Formula; Space group; Case; Functional; Longest Rh bond length in the first coordination shell [Å]; out-of-plane strain ε⊥ for the (001) orientation [%]
Ta3Rh5; Cmmm; (001) biaxial strain, ε = +0.8%; r2SCAN; 2.909; -1.055